{"compound": "Si0.91Zr0.09O2 glass", "method": "r²SCAN+rVV10", "remark": "a learned potential made the glass; the cells have voids; this method failed its lab check; its conductivities tend to be low", "thermal conductivity at 100 K from Allen-Feldman theory [W/mK]": 0.416, "thermal conductivity at 150 K from Allen-Feldman theory [W/mK]": 0.576, "thermal conductivity at 200 K from Allen-Feldman theory [W/mK]": 0.686, "thermal conductivity at 250 K from Allen-Feldman theory [W/mK]": 0.767, "thermal conductivity at 400 K from Allen-Feldman theory [W/mK]": 0.913, "thermal conductivity at 500 K from Allen-Feldman theory [W/mK]": 0.967}
{"compound": "CaYPuO6", "space_group": "P-31c", "method": "r2SCAN meta-GGA", "net magnetization [μ_B/atom]": 0.11}
{"compound": "rhombohedral FeH6O12P3", "space_group": "R-3c", "method": "r²SCAN+U", "O 2p orbital occupancy per atom": 5.0, "oxygen 2p band centre (filled states only, valence band top at zero) [eV]": -2.85}
{"compound": "trigonal CrO6ReSr", "space_group": "P312", "method": "Boltzmann equation in r²SCAN", "remark": "without scattering by spins", "κL,max/κL,min (r2SCAN, 300 K)": 1.59, "lattice thermal conductivity along the least conductive direction at 300 K (r2SCAN) [W/mK]": 3.17, "orientation-averaged phonon thermal conductivity at 300 K from r²SCAN Boltzmann transport calculations [W/mK]": 4.41}
{"compound": "cubic NaSrCmWO6", "space_group": "F-43m", "method": "r2SCAN meta-GGA", "energy separation to the next valence band of the same spin [eV]": 0.00}
{"compound": "tetragonal F2O5Ra3Sc2", "space_group": "I4/mmm", "method": "r2SCAN meta-GGA", "ab-plane effective electron mass [mₑ]": 0.46, "electron effective mass along the c axis [mₑ]": 0.56}
{"compound": "C4H7ClN2Na2O4S", "space_group": "Imma", "method": "r²SCAN+rVV10", "elastic tensor component C44 [GPa]": 18.8, "elastic tensor component C55 [GPa]": 9.4, "elastic tensor component C66 [GPa]": 4.1}
{"compound": "rock salt CrSe", "space_group": "Fm-3m", "method": "r2SCAN meta-GGA", "K0 [GPa]": 82}
{"compound": "tetragonal HfP2Zr2", "space_group": "P4/mbm", "method": "r2SCAN meta-GGA", "minimum Zr–P interatomic distance [Å]": 2.67, "minimum Hf–P interatomic distance [Å]": 2.69}
{"compound": "Ti4V2Ge3C3", "space_group": "C2/c", "method": "r2SCAN meta-GGA", "Ge 4p orbital occupancy per atom": 2.9, "occupied Ge 4p band centre relative to EF [eV]": -3.59, "C 2p orbital occupancy per atom": 3.3, "occupied C 2p band centre relative to EF [eV]": -4.06}
{"compound": "tetragonal Hf3Pt2Zr", "space_group": "P4mm", "method": "r2SCAN meta-GGA", "absorptive part of the interband relative permittivity at 0.5 eV": 35, "absorptive part of the interband relative permittivity at 0.75 eV": 34, "absorptive part of the interband relative permittivity at 1 eV": 29, "absorptive part of the interband relative permittivity at 1.25 eV": 27, "absorptive part of the interband relative permittivity at 1.5 eV": 26, "absorptive part of the interband relative permittivity at 2 eV": 30}
{"compound": "P63mc MoN (11-20)/C2/c Nb2O5 (100)", "method": "r²SCAN+rVV10 with HSE06 band edges", "remark": "this method failed a lab check: a barrier's change between two metals on one substrate", "n-type Schottky barrier height [eV]": 0.56, "p-type Schottky barrier height [eV]": 3.55}
{"compound": "rhombohedral Al7GaO12", "space_group": "R-3", "system": "O vacancy, at (0.0, 0.16, 0.25), Wyckoff 18f", "method": "DD-RSH-CAM", "remark": "further charges may be stable", "(+1/+2) double donor level above the valence band [eV]": 4.78, "(+1/+2) double donor level below the conduction band [eV]": 4.60, "(0/+1) donor level above the valence band [eV]": 5.33, "donor ionization energy (0/+1) [eV]": 4.05, "(-2/0) transition level above the valence band [eV]": 8.60, "(-2/0) transition level below the conduction band [eV]": 0.79}
{"compound": "rhombohedral B4LiN2Sc2V", "space_group": "R-3m", "method": "r2SCAN meta-GGA", "net magnetization [μ_B/atom]": 0.00}
{"compound": "Fe4VSe5", "space_group": "P21/m", "method": "r²SCAN+rVV10", "calculated electronic band gap [eV]": 0.16}
{"compound": "rhombohedral CdInSbTe", "space_group": "R3m", "system": "(01-18) slab", "method": "HSE06, as a correction to r²SCAN+rVV10", "surface ionisation energy calculated with HSE06 [eV]": 5.13, "surface HSE06 electron affinity [eV]": 4.13}
{"compound": "τ-Al3B6Ni20", "method": "r2SCAN meta-GGA", "elastic tensor component C11 [GPa]": 361, "elastic tensor component C12 [GPa]": 178, "elastic tensor component C44 [GPa]": 105}
{"compound": "VCr2Mn3", "space_group": "P4/mmm", "method": "r2SCAN meta-GGA", "formation enthalpy [eV per atom]": -0.09}
{"compound": "orthorhombic CoK2O3", "space_group": "Cmcm", "method": "r²SCAN+U", "energy separation to the next valence band of the same spin [eV]": 0.24}
{"compound": "trigonal GeMn6SiTi4", "space_group": "P-3m1", "method": "r2SCAN meta-GGA", "shear modulus [GPa]": 98, "Young's modulus [GPa]": 223}
{"compound": "tetragonal AlCu3Ge4Y2", "space_group": "P-4m2", "method": "r2SCAN meta-GGA", "average Bader volume of Y [Å³]": 15.9, "average Bader volume of Cu [Å³]": 14.9, "average Bader volume of Al [Å³]": 8.3, "average Bader volume of Ge [Å³]": 22.0}
{"compound": "orthorhombic B4Ca2Co2IrRh2", "space_group": "Fmmm", "method": "r2SCAN meta-GGA", "shear modulus [GPa]": 84.6, "Young's modulus [GPa]": 220, "Poisson's ratio": 0.30, "ρ_calc [g cm⁻³]": 7.48, "bulk modulus under hydrostatic loading [GPa]": 182, "universal elastic anisotropy index": 0.25}
{"compound": "monoclinic S3Se2SiY6", "space_group": "C2/m", "method": "r2SCAN meta-GGA", "occupied S 3p band centre relative to EF [eV]": -5.41}
{"compound": "hexagonal Cl2HU", "space_group": "P63/mmc", "method": "r²SCAN+rVV10", "energy above hull (E_hull) [meV per atom]": 19, "E_coh [eV per atom]": 4.45, "ρ_calc [g cm⁻³]": 6.01, "DFT+SOC formation energy [eV per atom]": -1.666}